First-principles data

According to r2SCAN+rVV10, monoclinic C₁₉H₁₈FNO (space group P2₁) has a minimum H–N interatomic distance of 1.01 Å, a minimum C–H interatomic distance of 1.08 Å, a minimum C–O interatomic distance of 1.23 Å, a first-neighbor distance r(C–C) of 1.34 Å and a minimum C–F interatomic distance of 1.44 Å.
At the the Bethe-Salpeter equation (on r2SCAN's bands) level, monoclinic BNH (space group Cm) shows a BSE binding energy of the lowest singlet exciton of 1.230 eV, a first bright exciton energy above S1 of 0.000 meV, an energy difference ΔE between the first non-dark singlet state and the lowest singlet state of 0.000 meV, a total oscillator strength of the first bright excitonic transition of 9.63 per nm³, a first bright exciton's oscillator strength in its most strongly absorbed polarisation of 28.9 per nm³ and an E(S1) − E(T1) of 146.0 meV.
According to r2SCAN with spin–orbit coupling, triclinic C₁₀H₁₀O₆ (space group P1̄) has a r2SCAN+SOC band gap of 3.56 eV.
At the DFT-r2SCAN level, Ca3PdSn3 (space group C2/m) shows a compression modulus of 52 GPa.
At the DFT-r2SCAN level, orthorhombic BaCuTe₂O₇ (space group Ama2) (T/K = 600) shows a median mean free path of heat-carrying phonons of 16 nm, a median vg of heat-carrying phonons of 2.6 km/s and a κ-weighted median phonon relaxation time of 5.4 ps.
At the DFT-HSE06 level, tetragonal Cs₂AuBr (space group P4/mmm) shows a calculated Eg^dir of 3.20 eV, a calculated band gap including spin-orbit coupling of 2.65 eV and a calculated smallest direct gap including spin–orbit coupling (SOC) of 2.89 eV.
According to r2SCAN+rVV10, non-crystalline Ge₀.₂₁Si₀.₂₉Te₀.₁₁Se₀.₃₉ (remark: a learned potential made the glass) has a mass per unit volume of 3.988 g/cc, a modulus of elasticity of 29.429 GPa, a mean coordination number ⟨r⟩ of 2.973, a bond length averaged over all bonds of 2.414 Å and an energy of formation ΔEf of -0.154 eV/atom.
According to DFT-r2SCAN, tetragonal VNiPt₂ (space group I4/mmm) has a mean V spin moment together with the spin it induces in its surroundings of 0.61 Bohr magnetons.